CaFeF5 (No. 14)
functional: r²SCAN+U
rms displacement at 298 K (F, a): 0.135 Å
rms displacement at 298 K (F, b): 0.136 Å
rms displacement at 298 K (F, c): 0.133 Å